Simulation summary

| Formula | Space group | Case | Functional | Remark | Result |
|---|---|---|---|---|---|
| CuAu<sub>6</sub>Al | Cmmm | - | DFT-r2SCAN | - | density of states at the Fermi level 0.27 per eV per atom |
| CsNiUSe<sub>3</sub> | Cmcm | - | r²SCAN+rVV10 | - | current spin polarization 100 % |
| ordered Cs<sub>0.25</sub>K<sub>0.75</sub>Au | R-3m | - | DFT-r2SCAN | - | average electron effective mass 0.27 m_0 |
| Rb<sub>2</sub>KLuI<sub>6</sub> | Fm-3m | - | r²SCAN+rVV10 | - | E<sub>form</sub> -1.58 eV atom⁻¹ |
| La<sub>2</sub>Cu<sub>3</sub>Ga<sub>5</sub> | P-4m2 | - | DFT-r2SCAN | - | worst-axis ρ<sub>0λ</sub> 17.4 ×10⁻¹⁶ Ω m² |
| a-ZrO<sub>2</sub> with a crystalline Mo<sub>3</sub>WC<sub>4</sub> overlayer, with 2 O/nm² at the interface | - | - | r²SCAN with HSE06 band edges | a learned potential made the glass; doubtful | Schottky barrier Φ<sub>p</sub> 3.29 eV |
| Rh2Si on 4H-SiC(0001) | - | - | r²SCAN with HSE06 band edges | this method failed its lab check | Schottky barrier Φ<sub>n</sub> 1.24 eV; Schottky barrier Φ<sub>p</sub> 1.89 eV |
| Ba<sub>2</sub>Cd<sub>4</sub>Si<sub>3</sub>GeO<sub>14</sub> | Pm | with the lattice vectors of Ba<sub>2</sub>Zn<sub>4</sub>Si<sub>3</sub>GeO<sub>14</sub> | DFT-r2SCAN | - | theoretical bandgap energy 2.73 eV |
| Na<sub>3</sub>Co(CO<sub>3</sub>)<sub>2</sub>Cl | Fd-3 | - | r²SCAN+U | - | pressure dependence ∂ν<sub>i</sub>/∂P of the highest-frequency vibration 7.1 cm-1/GPa; mode gamma of the highest-energy phonon 0.25; lowest Grüneisen parameter among modes from 50 cm-1 upward -1.3; bulk modulus 55 GPa |
| Zr<sub>4</sub>TiSiSb<sub>2</sub> | I4/mcm | - | DFT-r2SCAN | - | shortest Si–Si distance 2.68 Å; shortest Ti–Ti distance 2.68 Å; minimum Ti–Sb interatomic distance 2.77 Å; minimum Zr–Si interatomic distance 2.79 Å |
| Sr<sub>2</sub>Bi<sub>2</sub>O<sub>7</sub> | Imma | -2.4% [001] uniaxial strain | DFT-PBEsol | without LO-TO splitting | highest-frequency Γ mode without LO–TO splitting 657 cm-1 |
| arsenic(III) selenide | P-3m1 | electron transport | r²SCAN+SOC | The undoped crystal's own electrons and holes change the coefficient by 10 μV/K or more up to 10¹⁸ per cm³ at 600 K and up to 10¹⁹ at 900 K, and the second set's often at heavier doping and lower temperature too. Those values hang on the gap, and on giving electrons and holes the same relaxation time. r2SCAN usually makes a gap too narrow. HSE06 gives these bands a gap of 0.83 eV | 900 K Seebeck coefficient when doped to 1e+18 carriers per cubic centimeter -169 μV/K; 900 K Seebeck coefficient when doped to 1e+19 carriers per cubic centimeter -357 μV/K; 900 K Seebeck coefficient when doped to 1e+20 carriers per cubic centimeter -239 μV/K; 900 K Seebeck coefficient when doped to 1e+21 carriers per cubic centimeter -119 μV/K |
| ordered Sr<sub>0.5</sub>Ca<sub>0.5</sub>Ag<sub>5</sub> | Pmmm | - | DFT-r2SCAN | - | Sr 4d contribution to N(E<sub>F</sub>) in states per eV per Sr atom 0.53; Ca 3d contribution to N(E<sub>F</sub>) in states per eV per Ca atom 0.38; Ag 4d contribution to N(E<sub>F</sub>) in states per eV per Ag atom 0.044 |
| SrCoPdO<sub>6</sub> | P-31m | +2% [0001] uniaxial strain | DFT-HSE06 | - | maximum local spin moment 1.033 μ_B |
| YFeO<sub>3</sub> (100) on GaP (110) | - | - | r²SCAN+rVV10 with HSE06 band edges | - | valence band step from the substrate to the film -2.48 eV; conduction band step from the substrate to the film -1.06 eV |
| eta2-CuAl | - | - | DFT-r2SCAN | - | pressure dependence ∂ν<sub>i</sub>/∂P of the highest-frequency vibration 5.1 cm-1/GPa; mode gamma of the highest-energy phonon 1.61; lowest Grüneisen parameter among modes from 50 cm-1 upward 1.4; bulk modulus 126 GPa |
| Cu<sub>2</sub>CdSiSeTe<sub>3</sub> | Cm | -1% [100] uniaxial strain | PET-MAD-S 1.6 (machine-learned potential) | - | lowest Γ-point phonon frequency excluding acoustic modes (imaginary reported as negative) 45.07 cm-1 |
| TaPd2 | Immm | -1.5% uniaxial strain along [001] | DFT-HSE06 | - | lowest Γ-point phonon frequency excluding acoustic modes (imaginary reported as negative) 121.3 cm-1 |
| nickel metasilicate (001) surface | C2/c | 9.7 Å thick layer | BEEF-vdW | doubtful: the cells may differ in a second way, such as a distortion that only some of them made, so their differences needn't come from the stated change | VBM depth below vacuum 6.47 eV |
| CsNaPtP<sub>2</sub> | Cmcm | - | r²SCAN+rVV10 | - | average electron effective mass 0.21 m_0 |
| Ga2Al3P3As2 | R3m | -1% biaxial strain in the (0001) plane | DFT-HSE06 | - | theoretical bandgap energy 1.82 eV |
| Al2O3 | Pbcn | (100) surface, ending in O over Al | DFT-r2SCAN | - | Δz of surface O (positive away from the slab center) -0.08 Å |
| K2RaSnPo4 | I-42m | - | r²SCAN shifted to the HSE06 gap+SOC | - | theoretical offset of the absorption onset above the band gap 0.29 eV; E<sub>onset</sub> (direct absorption, α = 10/μm) 1.64 eV; direct absorption coefficient at 589 nm 22 per μm; theoretical maximum power conversion efficiency of a 0.5 μm thick solar cell from direct absorption 21.0 % |
| Pd<sub>3</sub>As<sub>2</sub>S<sub>8</sub> | P-3m1 | - | DFT-HSE06 | - | theoretical bandgap energy 2.08 eV |
| ordered Ba<sub>0.05</sub>Sr<sub>0.95</sub> | P4/mmm | - | DFT-r2SCAN | - | electron occupation of the 5p subshell per barium atom 6.0; barycentre of the filled part of the Ba 5p band referenced to the Fermi energy -14.75 eV |
| BaCa<sub>2</sub>Au<sub>4</sub> | Immm | - | DFT-r2SCAN | - | E<sub>form</sub> -0.84 eV atom⁻¹ |
| Li<sub>2</sub>MnPoO<sub>6</sub> | Pnn2 | - | DFT-r2SCAN | - | E<sub>form</sub> -1.59 eV atom⁻¹ |
| CaNd<sub>2</sub>Po<sub>4</sub> | P2/m | - | r²SCAN+rVV10 | - | VB1–VB2 splitting 0.00 eV |
| HfPt<sub>2</sub>S<sub>6</sub> | C2/m | - | rVV10 | - | volume per atom 21.1 Å3/atom |
| FeCo<sub>5</sub>Ga<sub>4</sub> | P4/mmm | -0.8% biaxial strain parallel to (100) | PBEsol+DMFT | - | long-time d-shell moment in the paramagnet (maximum over sites) 2.509 μ_B; max. instantaneous d moment 2.734 μ_B |
| Mg<sub>2</sub>ZnO<sub>3</sub> | Immm | +1.6% [001] uniaxial strain | rigid-ion Morse (force field) | - | volume per atom 9.4 Å3/atom |
| BaZn3ScGaO7 | P63mc | - | DFT-r2SCAN | - | Fröhlich polaron constant α of conduction electrons 2.61; polaronic binding energy of a conduction electron 110 meV; polaron effective mass m*<sub>p</sub> (electron) 0.59 m_0; Fröhlich coupling constant α for holes 7.81; average longitudinal optical (LO) phonon energy 41 meV |